First-principles data

C9H10ClNO3 (Cc)
functional: r2SCAN+rVV10
unit cell volume (Z = 4): 886.1 Å³

Al3Zn (Pm-3m)
functional: PBEsol
cell volume: 63.14 Å³
number of atoms in the cell: 4

hexagonal Ag3ZnGa3 (P6_3/m, #176)
functional: r2SCAN
unit cell volume: 234.1 Å³
number of atoms in the cell: 14

4H-SiC (P6_3mc, #186)
functional: non-SCC DFTB (tight binding)
unit-cell volume: 84.37 Å³
number of formula units Z: 4

cubic Rb2AgCeCl6 (Fm-3m, #225)
functional: r2SCAN+rVV10
volume of the conventional unit cell: 1250 Å³
number of atoms in the cell: 40

tetragonal Mg4MnTe4Se (I-4, #82)
functional: r2SCAN+rVV10
unit-cell volume: 627.4 Å³
number of atoms in the cell: 20
volume per atom: 31.37 Å³

orthorhombic NbSnSi6C4Ge4 (Amm2, #38)
functional: PBEsol
cell volume: 507.4 Å³
number of formula units Z: 2

cubic TiNbMo4 (F-43m, #216)
functional: MS1
cell volume V: 405.2 Å³
number of atoms in the cell: 24

tetragonal CuAuInGaTe4 (I-4, #82)
functional: HSE06
unit cell volume (Z = 2): 484.0 Å³

monoclinic In3GaTe3S (Cm, #8)
functional: rev-vdW-DF2
volume of the unit cell: 516.5 Å³
number of formula units Z: 2

Ga5P3As2 (C2)
functional: LDA
conventional cell volume: 413.2 Å³
number of atoms in the cell: 20

tetragonal Ag4Al3 (I4mm, #107)
functional: MACE-MPA-0 (machine-learned potential)
cell volume (Z = 2): 237.0 Å³

monoclinic Ir6Pt2B8I (C2/m, #12)
functional: r2SCAN
unit cell volume (Z = 4): 1059 Å³

Cu2Co2PtNi (P4/mmm)
functional: EAM (force field)
unit cell volume: 71.23 Å³
number of formula units Z: 1

tetragonal NiPt8 (I4/mmm, #139)
functional: r2SCAN
conventional cell volume (Z = 2): 268.6 Å³

tetragonal Te2MoO9 (P4/mmm, #123)
functional: MACE-MPA-0 (machine-learned potential)
unit-cell volume: 168.9 Å³
number of formula units Z: 1

B1 ZrN
functional: WC
conventional cell volume: 94.13 Å³
number of atoms in the cell: 8

orthorhombic ZrTi2PdSi4 (Pmmm, #47)
functional: r2SCAN
unit-cell volume: 121.5 Å³
number of formula units Z: 1
volume per atom: 15.19 Å³

orthorhombic FeC4O4 (Ibam, #72)
functional: r2SCAN+rVV10+SOC
unit-cell volume (Z = 4): 494.9 Å³

ScTc2SiC (Cmcm)
functional: r2SCAN
cell volume V: 279.6 Å³
number of formula units Z: 4
volume per atom: 13.98 Å³

Hf2N2ICl (P-3m1)
functional: r2SCAN+D4
volume of the unit cell: 228.1 Å³
number of atoms in the cell: 12

orthorhombic Cd2HgS2Te (Imm2, #44)
functional: HISS
unit-cell volume (12 atoms): 336.4 Å³

rhombohedral Nb3Sb2 (R-3m, #166)
functional: PET-OMat-S (machine-learned potential)
cell volume (hexagonal axes): 648.1 Å³
number of atoms in the cell: 30

Ge5SSe3Te (R3m)
functional: HSE06
unit-cell volume (hexagonal axes): 708.9 Å³
number of formula units Z: 3

cubic K4ICl3 (Pm-3m, #221)
functional: PBEsol
cell volume: 274.7 Å³
number of atoms in the cell: 8

α-CeC2
functional: r2SCAN
volume of the unit cell: 92.94 Å³
number of formula units Z: 2
volume per atom: 15.49 Å³

orthorhombic Rb5AsS4Cl2 (Amm2, #38)
functional: r2SCAN+rVV10
volume of the unit cell: 815.8 Å³
number of formula units Z: 2

K3CeZr2Se6 (C2/m)
functional: r2SCAN+rVV10
volume of the unit cell (24 atoms): 651.1 Å³
volume per atom: 27.13 Å³

InN (F-43m)
functional: GFN1-xTB (tight binding)
volume of the conventional unit cell (Z = 4): 139.3 Å³
volume per atom: 17.41 Å³

hexagonal SrZn3Cu2 (P6/mmm, #191)
functional: PET-OMAD-S (machine-learned potential)
cell volume: 100.0 Å³
number of formula units Z: 1
volume per atom: 16.67 Å³

RbFe(SO4)2 (P-3)
functional: r2SCAN+U
unit cell volume (12 atoms): 171.1 Å³
volume per atom: 14.26 Å³

hexagonal BaCa3Se4 (P6_3/mmc, #194)
functional: MACE-MPA-0 (machine-learned potential)
cell volume: 465.7 Å³
number of atoms in the cell: 16
volume per atom: 29.11 Å³